At the SevenNet-l3i5 (machine-learned potential) level, Hf3ZrO8 in P-42m shows a unit cell volume of 136.6 Å³, a number of atoms in the cell of 12 and a volume per atom of 11.38 Å³.
According to DFT (PBEsol), CrNF in Cmmm has a unit cell volume (12 atoms) of 123.3 Å³ and a volume per atom of 10.27 Å³.